{"compound": "Li2Pd", "space_group": "R-3m", "system": "spin-orbit: if heavy", "method": "r2SCAN", "phonon-limited resistivity at 300 K along the best direction in r2SCAN, with any correction for spin-orbit coupling [μΩ cm]": 3.18, "ratio of the highest to the lowest resistivity by direction in r2SCAN, with any correction for spin-orbit coupling": 3.64, "phonon-limited resistivity at 77 K by Ziman's formula in r2SCAN, with any correction for spin-orbit coupling [μΩ cm]": 0.51, "rise of the phonon-limited resistivity with temperature at 300 K in r2SCAN, with any correction for spin-orbit coupling [% per K]": 0.398, "Drude lifetime of the electrons at 300 K [fs]": 30.6, "plasma energy in r2SCAN [eV]": 6.17}